DFT results

| compound | space group | theory | unit cell volume [Å³] | number of atoms in the cell |
|---|---|---|---|---|
| CrTiHfN3 | I4mm | DFT (PBEsol) | 119.3 | 12 |